## Cu1 Ge1 O3, neutral V(Ge) center in a sheet, 30-site supercell
GAM results
remark: not the ground state; doubtful
electron affinity: 6.7 eV